{"compound": "orthorhombic Zn₄Au₄La₃", "space_group": "Immm, orthorhombic", "method": "r2SCAN", "CIE 1976 lightness": 82, "CIELAB a*": -1, "CIELAB b*": 5, "chroma in the CIE L*a*b* colour space": 5}